DFT results

band alignment in G0W0 (on r2SCAN's bands) predicts that the (110) surface of Bi2MgO6 (space group P42/mnm) (remark: about 1.5 eV less on a face of like energy; a learned potential puts a cut that couldn't be used 0.08 J/m² lower) has a surface ionisation potential of the most stable crystal face from one-shot GW of 8.87 eV and a surface electron affinity χ at the G_0W_0 level of 7.71 eV.
r2SCAN+rVV10 gives BaSrMgSb2 (space group Cmc21) (at 600 K) a median MFP of heat-carrying phonons of 10 nm, a v_median of heat-carrying phonons of 1.7 km s⁻¹ and a τ_median of heat-conducting phonons of 5.7 ps.
r2SCAN meta-GGA predicts that Co2InMn (space group P4/mmm) has an ε″ (interband, 0.5 eV) of 47, an ε″ (interband, 0.75 eV) of 35, an ε″ (interband, 1 eV) of 29, an ε″ (interband, 1.25 eV) of 26, an ε″ (interband, 1.5 eV) of 22 and an ε″ (interband, 2 eV) of 15.
rigid-ion Morse (force field) gives ordered Sr0.5Ca0.5O (space group R-3m) a G_Hill of 52.00 GPa, an isotropic Young's modulus in the Voigt–Reuss–Hill (VRH) scheme of 132.0 GPa, an elastic stiffness coefficient c11 of 158.9 GPa, an elastic stiffness coefficient c12 of 54.12 GPa, an elastic stiffness coefficient c13 of 71.01 GPa and an elastic stiffness coefficient c33 of 147.1 GPa.
r2SCAN+U predicts that As2BaCuO7 (space group P2_1/c) has a mean net atomic charge of Ba from Bader analysis of 1.70 e, a mean net atomic charge of Cu from Bader analysis of 1.28 e, a mean net atomic charge of As from Bader analysis of 2.82 e and a mean net atomic charge of O from Bader analysis of -1.23 e.
r2SCAN+rVV10 with HSE06 band edges gives a t-HfO2 (100)/TiO2 (110) [P4_2/mnm] stack a valence band lineup (HfO2 measured from TiO2) of -0.460 eV and a conduction band lineup (HfO2 measured from TiO2) of 2.47 eV.
HSE06 with spin–orbit coupling predicts that p-type carriers in lithium fluoroborate (space group P3_121) (remark: The holes are so heavy that they may hop rather than move in bands, which the calculation assumes) has a Seebeck coefficient α for a doping density of 1e+18/cm³ at 600 K of 944 μV/K, a Seebeck coefficient α for a doping density of 1e+19/cm³ at 600 K of 746 μV/K, a Seebeck coefficient α for a doping density of 1e+20/cm³ at 600 K of 548 μV/K and a Seebeck coefficient α for a doping density of 1e+21/cm³ at 600 K of 350 μV/K.
r2SCAN meta-GGA gives B2BaH11N (space group Pnma) a me* (DOS) of 3.9 m_0, an effective density of states in the conduction band at 300 K of 1.9e+20 cm^-3, a CB1–CB2 separation of 0.00 eV, a hole effective mass mh* of 7.7 m_0, a DOS effective mass m*_DOS (holes) of 13 m_0 and an effective density of states in the valence band at 300 K of 1.2e+21 cm^-3.
r2SCAN meta-GGA gives Y3PdPt (space group P-1) an occupation n_4d per Y atom of 1.9, a mean energy of the filled yttrium 4d states measured from the Fermi level of -2.06 eV, an occupation n_4d per Pd atom of 9.3, a mean energy of the filled palladium 4d states measured from the Fermi level of -3.51 eV, an occupation n_5d per Pt atom of 9.0 and a mean energy of the filled platinum 5d states measured from the Fermi level of -3.75 eV.
r2SCAN+rVV10 shifted to the HSE06 gap gives C6H8ClCuN2 (space group C2/c) a calculated absorption onset energy minus bandgap of 0.00 eV, a photon energy at which the direct absorption coefficient reaches 10 μm⁻¹ of 2.60 eV, a direct absorption coefficient at 589 nm of 0.00 per μm and an ideal PCE at 0.5 μm absorber thickness (direct transitions only) of 11.4 %.
r2SCAN meta-GGA predicts that the (110) surface of GdMnCu4 (space group F-43m) has a surface energy of 1.58 J/m^2.
r2SCAN+rVV10 predicts that the 189Os nuclear gamma resonance (NGR) spectrum of I12K2La6Os (space group P2_1/c) has an Os Mössbauer isomer shift with respect to the ¹⁸⁹Ir source of -3.08 mm/s.
r2SCAN meta-GGA predicts that the alpha-niobium subcarbide(001) surface (space group Pnma) (half a layer of Nb termination above C, C and 4 Nb) has an outward displacement of the outermost Nb atoms relative to the slab centre of -0.14 angstrom.
r2SCAN meta-GGA predicts that Ba2AuSi (space group R3m) has a product of resistivity and electron mean free path in the ab plane of 23.94 10⁻¹⁶ Ω m² and a ρλ along the c-axis of 83.56 10⁻¹⁶ Ω m².
r2SCAN+rVV10 predicts that AlBeInTe4 (space group I-4) has a V/N of 30.4 Å³ per atom.
PET-MAD-S 1.6 (machine-learned potential) gives a neutral missing silicon atom (site 5 of 5) in C3Ge8Si5 (space group Cm) (supercell size: 48 atoms, reference: pure elements) a formation energy of 2.91 eV.
r2SCAN+rVV10 gives a film of cubic PbS (100) on cubic Si (100) a minimum interfacial distance of 2.12 angstrom.
r2SCAN with HSE06 band edges predicts that cobalt on the magnesium site in ordered MgSe0.5S0.5 (space group R-3m) has a photoluminescence linewidth at 300 K for recombination of a valence-band hole with the defect in charge state -1 of 0.41 eV.
DFT (PBEsol) predicts that N4Sc3Ti (space group P2/c) has a DOS within ~0.4 eV of EF of 0.209 states/eV per atom.
MS-B86bl gives CSi3 (space group Pmn2_1) (biaxial ε∥ = -1.5%, (100) plane) a V/N of 14.6 Å³ per atom.
r2SCAN meta-GGA gives GaV (space group P2_1/m) an occupation n_3d per V atom of 4.0, a mean energy of the filled vanadium 3d states measured from the Fermi level of -1.90 eV, an occupation n_4s per Ga atom of 1.1, a mean energy of the filled gallium 4s states measured from the Fermi level of -7.57 eV, an occupation n_4p per Ga atom of 2.4 and a mean energy of the filled gallium 4p states measured from the Fermi level of -4.03 eV.
HSE06 hybrid DFT predicts that CeCsNb2O7 (space group P4/mmm) has a size of the largest magnetic moment inside any cerium atomic sphere of 0.96 Bohr magnetons.
r2SCAN meta-GGA predicts that Cu2RhY3 (space group P-3m1) has an optical reflectivity R at 450 nm of 37 %, an optical reflectivity R at 550 nm of 40 %, an optical reflectivity R at 633 nm of 51 % and an optical reflectivity R at 650 nm of 54 %.
r2SCAN meta-GGA gives Au3BiIn (space group P3m1) a DOS within ~0.4 eV of EF of 0.339 states/eV per atom.
r2SCAN meta-GGA gives the κ-Mo4O3Zr9(10-10) surface a surface energy of 1.75 J/m^2.
r2SCAN meta-GGA gives Fe3Ga2Si3 (space group P-1) a compression modulus of 155 GPa.
r2SCAN meta-GGA predicts that CdGd4Ir (space group F-43m) has a Gd 5d PDOS at EF (states/eV/Gd atom) of 0.58, a Gd 4f PDOS at EF (states/eV/Gd atom) of 0.020, an Ir 5d PDOS at EF (states/eV/Ir atom) of 0.12 and a Cd 4d PDOS at EF (states/eV/Cd atom) of 0.010.
DFT (PBEsol) gives GeIn2Te4 (space group I-4m2) a heat of formation of -0.11 eV atom⁻¹.
r2SCAN meta-GGA gives CsHf2N3 (space group P-3m1) a lowest optical phonon frequency at Γ (imaginary shown as negative) of 49.11 cm-1, a κl,avg (300 K) of 9.311 W/m·K, a lattice thermal conductivity perpendicular to the c axis at 300 K of 11.85 W/m·K, a phonon thermal conductivity along the c-axis at 300 K of 4.226 W/m·K and an orientation-averaged phonon thermal conductivity at 300 K for isotopically pure material of 9.337 W/m·K.
r2SCAN meta-GGA predicts that Cu4Pd2Pt (space group P-1) has a V/N of 13.0 Å³ per atom.
r2SCAN meta-GGA predicts that ordered Ba0.5Ca1.5Ag (space group C2/m) has a plasma frequency of 2.63 eV, an rms band velocity at the Fermi level of 3.57 ×10⁵ m/s, a λ × ρ0 of 27.7 ×10⁻¹⁶ Ω m², a minimum plasma frequency of 2.44 eV, a maximum plasma frequency of 2.86 eV and a resistivity–mean free path product along the best axis of 24.3 ×10⁻¹⁶ Ω m².
r2SCAN+rVV10 predicts that a-(TiO2)0.65(HfO2)0.35 (remark: a learned potential made the glass; this method failed its lab check; its conductivities tend to be low) has a kAF (T = 100 K) of 0.439 W/m·K, a kAF (T = 150 K) of 0.641 W/m·K, a kAF (T = 200 K) of 0.795 W/m·K, a kAF (T = 250 K) of 0.908 W/m·K, a kAF (T = 400 K) of 1.10 W/m·K and a kAF (T = 500 K) of 1.16 W/m·K.